First-principles data

Formula  Space group  Theory  Result
KMgSb  #129  PBE  unit-cell volume 195.3 Å³; number of atoms in the cell 6
NiCu2Al  F-43m  r2SCAN  cell volume V (Z = 4) 186.4 Å³
Cs<sub>3</sub>GaP<sub>2</sub>  #14  r²SCAN+rVV10  volume of the unit cell 1776 Å³; number of formula units Z 8
RuIrGeSi  P4mm  PBEsol  cell volume V (4 atoms) 53.51 Å³
InSe  R3m  PBE+D3  conventional cell volume (hexagonal axes) 359.7 Å³; number of formula units Z 6; volume per atom 29.98 Å³
Ca3BrCl5  Cmmm  r²SCAN+rVV10  unit cell volume (36 atoms) 1035 Å³; volume per atom 28.76 Å³
Ca<sub>8</sub>LaPt<sub>6</sub>  #148  r2SCAN  unit cell volume (hexagonal axes) 1148 Å³; number of formula units Z 3
Ga<sub>2</sub>ZrO<sub>3</sub>  #7  r2SCAN  unit cell volume 660.0 Å³; number of formula units Z 8; volume per atom 13.75 Å³
Y<sub>2</sub>ZnGeO<sub>6</sub>  #29  r2SCAN  unit-cell volume 503.6 Å³; number of formula units Z 4
TaZrWMo  P4mm  r²SCAN+SOC  unit cell volume (4 atoms) 70.64 Å³; volume per atom 17.66 Å³
InGa<sub>2</sub>Al<sub>3</sub>P<sub>6</sub>  #157  PBE  cell volume (Z = 1) 260.0 Å³
La<sub>2</sub>TiO<sub>3</sub>S<sub>2</sub>  #8  r2SCAN  conventional cell volume (16 atoms) 303.7 Å³
CrTiSiC3  P3m1  r2SCAN  cell volume V 69.25 Å³; number of formula units Z 1
C<sub>6</sub>H<sub>5</sub>Cl<sub>2</sub>NO  #14  r²SCAN+rVV10  cell volume (60 atoms) 691.2 Å³
CsCl-type SbIn  #221  r2SCAN  unit cell volume 53.70 Å³; number of formula units Z 1; volume per atom 26.85 Å³
MgTi  P4/nmm  PBEsol  volume of the conventional unit cell 76.12 Å³; number of atoms in the cell 4; volume per atom 19.03 Å³
Ca<sub>2</sub>HgO<sub>2</sub>Cl<sub>2</sub>  #12  MACE-MPA-0+D3(BJ) (machine-learned potential)  unit cell volume 277.1 Å³; number of atoms in the cell 14; volume per atom 19.80 Å³
AgPbCuMn2Te4  Fmm2  r2SCAN  unit cell volume 1127 Å³; number of formula units Z 4; volume per atom 31.31 Å³
CdIn<sub>2</sub>O<sub>4</sub> (cadmium indium oxide)  #62  LDA  volume of the conventional unit cell 338.8 Å³; number of formula units Z 4
WZrTe<sub>4</sub>  #35  r²SCAN+rVV10  cell volume V (Z = 2) 342.1 Å³
Sc<sub>2</sub>GeS  #156  MACE-MPA-0 (machine-learned potential)  conventional cell volume (Z = 2) 154.8 Å³
WS<sub>3</sub> (tungsten(VI) sulfide)  #38  r²SCAN+rVV10  unit cell volume (8 atoms) 228.6 Å³; volume per atom 28.57 Å³
ScInN<sub>2</sub>  #123  r²SCAN+D3(BJ)-ATM  unit cell volume 47.83 Å³; number of formula units Z 1; volume per atom 11.96 Å³
BaPbSi<sub>2</sub>O<sub>6</sub>  #63  r2SCAN  conventional cell volume (Z = 4) 626.8 Å³; volume per atom 15.67 Å³